| Crystal | Space group | Functional | Unit cell volume (24 atoms) [Å³] | Volume per atom [Å³] |
|---|---|---|---|---|
| HfNi4Au | F-43m, no. 216 | SevenNet-l3i5 (machine-learned potential) | 317.5 | 13.23 |